First-principles data

Compound  Space group  Theory  Result
CdI2-type silicon(IV) sulfide  -  HSE06+D3(BJ)  unit cell volume 51.49 Å³; number of atoms in the cell 3
δ-MoN  P63mc  DFT-PBE  unit cell volume 161.5 Å³; number of formula units Z 8; volume per atom 10.09 Å³
Pb3GeTeSSe2  C2/m, monoclinic  MACE-MPA-0 (machine-learned potential)  unit-cell volume 919.7 Å³; number of formula units Z 4
KNdTiO4  P4/nmm, tetragonal  r2SCAN+rVV10  unit cell volume (14 atoms) 191.7 Å³
CoCuAl4  R-3m  MS0  volume of the unit cell (hexagonal axes) 274.1 Å³; number of formula units Z 3
Pb5S2SeTe2  C2/m, monoclinic  DFT-HSE06  cell volume 603.2 Å³; number of formula units Z 2; volume per atom 30.16 Å³
(H3O)Cl5  Cm, monoclinic  r2SCAN+D4  unit cell volume 334.8 Å³; number of atoms in the cell 18; volume per atom 18.60 Å³
In2SiF6  Fm-3m  SCAN  unit-cell volume 606.6 Å³; number of atoms in the cell 36